WMoS3Se (P3m1) by PET-MAD-S 1.6+D3(BJ) (machine-learned potential) → unit cell volume (6 atoms) 111.2 Å³